When a substitutional Ni impurity at the Cu site in Dy<sub>3</sub>CuGeSe<sub>7</sub> (P6<sub>3</sub>) (defect formation energy minimized over growth conditions) is calculated with r2SCAN with HSE06 band edges, the defect formation energy ΔH<sub>D</sub>,q (q = +3, E<sub>F</sub> = E<sub>V</sub>) is 0.23 eV, the defect formation energy ΔH<sub>D</sub>,q (q = +2, E<sub>F</sub> = E<sub>V</sub>) is 0.03 eV, the defect formation energy ΔH<sub>D</sub>,q (q = +1, E<sub>F</sub> = E<sub>V</sub>) is -0.03 eV, the defect formation energy ΔH<sub>D</sub>,q (q = 0, E<sub>F</sub> = E<sub>V</sub>) is 0.93 eV and the defect formation energy ΔH<sub>D</sub>,q (q = -1, E<sub>F</sub> = E<sub>V</sub>) is 2.34 eV.
When Sr2Ag(BO3)2 (C2/m) (at 600 K) is calculated with r2SCAN, the wavenumber below which modes carry 50% of the heat in a polycrystal with 100 nm grains is 71 cm^-1 and the wavenumber below which modes carry 90% of the heat in a polycrystal with 100 nm grains is 325 cm^-1.
When a (101)-oriented surface of TaCu<sub>5</sub> (P4/mmm) (d<sub>slab</sub> = 7.8 Å) is calculated with HSE06, the average DOS within approximately ±0.2 eV of the Fermi level is 0.339 states/eV per atom.
When BaYbZn<sub>2</sub>Sn<sub>2</sub> (P-3m1) is calculated with r2SCAN, the barium 5p occupation number per atom is 6.0, the E<sub>F</sub>-referenced center of mass of the occupied Ba 5p partial DOS is -14.11 eV, the ytterbium 5d occupation number per atom is 2.3, the E<sub>F</sub>-referenced center of mass of the occupied Yb 5d partial DOS is -3.68 eV, the ytterbium 4f occupation number per atom is 13.8 and the E<sub>F</sub>-referenced center of mass of the occupied Yb 4f partial DOS is -0.32 eV.
We ran r2SCAN on SnF<sub>3</sub> (Fm-3m) and found that its single-crystal elastic constant C11 is 127 GPa, its single-crystal elastic constant C12 is 18.6 GPa and its single-crystal elastic constant C44 is 4.2 GPa.
When C<sub>4</sub>H<sub>14</sub>N<sub>2</sub>O<sub>11</sub>S<sub>2</sub>U (C2/c) is calculated with r2SCAN+rVV10, the principal component of the electric field gradient at the sulfur site is -2.41 ×10²¹ V/m², the S-site field-gradient asymmetry parameter is 0.63, the magnitude of e²qQ/h at the S site is 4.04 MHz and the highest S NQR frequency is 2.15 MHz.
We ran r2SCAN on Ti<sub>3</sub>NiRu<sub>2</sub> (P4/mmm) and found that its ⟨ε<sub>2</sub>^inter⟩ (800–2500 nm) is 31.
We ran r2SCAN+rVV10 on Ag<sub>3</sub>Hg<sub>2</sub>In<sub>3</sub>Te<sub>8</sub> (P-4) and found that its mass density is 6.40 g cm⁻³, its energy relative to competing phases is 2 meV/atom and its atomization energy per atom is 2.70 eV/atom.
We ran r2SCAN with HSE06 band edges on a substitutional Al impurity at the Mg site in Mg<sub>3</sub>ZnO<sub>4</sub> (Pmmm) (Wyck. 1a, frac. coords. 0 0 0, most defect-favoring growth limit) and found that its formation energy with the Fermi level at midgap is 0.09 eV.
We ran r2SCAN on the (10-11) surface of Li5In4 (P-3m1) (ending in Li over In, Li and In) and found that its mean tensile surface stress (τ<sub>11</sub> + τ<sub>22</sub>)/2 is 1.3 N/m.
We ran r2SCAN on NiPdPtZn (I-4m2) and found that its reflectivity at 450 nm is 63 %, its reflectivity at 550 nm is 63 %, its reflectivity at 633 nm is 61 % and its reflectivity at 650 nm is 61 %.
When W on Mo's site in 2H-MoS2 (P63/mmc) (in the growth that favours it most) is calculated with r2SCAN+rVV10 with HSE06 band edges (remark: further charges may be stable), the defect formation energy ΔH<sub>D</sub>,q (q = 0, E<sub>F</sub> = E<sub>V</sub>) is 0.02 eV.
We ran r2SCAN on Gd<sub>3</sub>(BO<sub>3</sub>)S<sub>3</sub> (P-1) and found that its oxygen 2p occupation number per atom is 4.9, its barycentre of the filled part of the O 2p band referenced to the valence band edge E<sub>v</sub> is -4.47 eV, its sulfur 3p occupation number per atom is 4.7 and its barycentre of the filled part of the S 3p band referenced to the valence band edge E<sub>v</sub> is -1.86 eV.
When CaZrWO<sub>6</sub> (P-31c) is calculated with r2SCAN, the calculated min. direct gap (incl. SOC) is 3.87 eV.
We ran PBEsol on Ti<sub>4</sub>MnCo<sub>5</sub> (P4/mmm) and found that its wavenumber of the lowest-lying optical phonon at the Brillouin zone centre (negative if imaginary) is 73.27 cm^-1.
When La<sub>3</sub>Co<sub>2</sub>Ga<sub>4</sub> (C2/m) is calculated with r2SCAN, the lanthanum 5d occupation number per atom is 2.2, the E<sub>F</sub>-referenced center of mass of the occupied La 5d partial DOS is -2.18 eV, the lanthanum 4f occupation number per atom is 0.2, the E<sub>F</sub>-referenced center of mass of the occupied La 4f partial DOS is -1.33 eV, the cobalt 3d occupation number per atom is 7.8 and the E<sub>F</sub>-referenced center of mass of the occupied Co 3d partial DOS is -2.07 eV.
We ran r2SCAN on Li<sub>3</sub>Y<sub>2</sub>TiS<sub>6</sub> (C2/m) and found that its hole effective mass along [010] is 2.2 m_e and its effective hole mass 8° away from the [101] direction is 15 m_e.
When Na3FeSe3 (P21/c) is calculated with HSE06, the calculated minimum direct energy gap is 2.36 eV.
When Y<sub>2</sub>Ru<sub>3</sub>Rh (R-3m) is calculated with r2SCAN, the principal component of the electric field gradient at the rhodium site is -6.86 ×10²¹ V/m² and the Rh-site field-gradient asymmetry parameter is 0.00.
We ran r2SCAN on perrierite-type Sr<sub>4</sub>Ti<sub>5</sub>Si<sub>4</sub>O<sub>22</sub> (C2/m) and found that its single-axis rms displacement u<sub>rms</sub> (Sr, 0 K) is 0.041 Å, its single-axis rms displacement u<sub>rms</sub> (Ti, 0 K) is 0.040 Å, its single-axis rms displacement u<sub>rms</sub> (Si, 0 K) is 0.040 Å and its single-axis rms displacement u<sub>rms</sub> (O, 0 K) is 0.056 Å.
We ran r2SCAN on a neutral Rb vacancy in RbNdP4O12 (C2/c) (Rb-rich) and found that its E<sub>form</sub> is 6.14 eV.
We ran r2SCAN+rVV10 on FrLiTe (P4/nmm) and found that its volume per atom is 35.6 Å^3/atom.
When InAlO<sub>3</sub> (Cmc2<sub>1</sub>) is calculated with r2SCAN+D3(BJ), the wavenumber of the lowest-lying optical phonon at the Brillouin zone centre (negative if imaginary) is 79.68 cm^-1.
We ran r2SCAN on Y<sub>2</sub>Rh<sub>6</sub>SiB (Fm-3m) and found that its ratio of absorption cross-section to particle volume for a small sphere suspended in water at wavelengths of 400 to 700 nm is 14 μm²/μm³ and its ratio of absorption cross-section to particle volume for a small sphere suspended in water at wavelengths of 700 to 1350 nm is 2.4 μm²/μm³.